First-principles data

a-La20Al20O60 (at.%), substitutional zinc on the aluminum site, mean over sites; DFT (r2SCAN) (remark: the same calculation in HSE06 failed its lab check; a learned potential made the glass); (0/−) acceptor level above the valence band 0.35 eV
a-N57.14Si42.86, substitutional iron on the silicon site, mean over sites; DFT (r2SCAN) (remark: the same calculation in HSE06 failed its lab check in oxides; a learned potential made the glass); (+/0) donor level above the valence band -0.16 eV; (0/−) acceptor level above the valence band 0.44 eV; (−/2−) double acceptor level above the valence band 2.11 eV; (2−/3−) triple acceptor level above the valence band 3.05 eV; (+/−) transition level above the valence band 0.14 eV
a-Al25Si12.5O62.5 (at.%), substitutional carbon on the silicon site, mean over sites; hybrid DFT (HSE06) (remark: this method failed its lab check; a learned potential made the glass; HSE06 spreads holes too much in silica); (0/−) acceptor level above the valence band 5.34 eV; (0/−) acceptor level below the conduction band 0.40 eV; (−/2−) double acceptor level above the valence band 3.42 eV; (−/2−) double acceptor level below the conduction band 2.32 eV; (0/2−) transition level above the valence band 4.38 eV; (0/2−) transition level below the conduction band 1.36 eV
ZnRh2O4 (zinc rhodium oxide) (space group No. 227), substitutional vanadium on the rhodium site; r²SCAN with HSE06 band edges; (2+/+) double donor level above the valence band 0.37 eV; (2+/+) double donor level below the conduction band 2.54 eV; (+/0) donor level above the valence band 1.29 eV; (+/0) donor level below the conduction band 1.61 eV; (0/−) acceptor level above the valence band 2.72 eV